Calculated properties

Bi2O2Se (I4/mmm, No. 139) by r2SCAN => conventional cell volume (10 atoms) 186.6 Å³
Al4Sb3Se (Pmm2, No. 25) by SevenNet-l3i5 (machine-learned potential) => conventional cell volume 184.9 Å³, number of formula units Z 1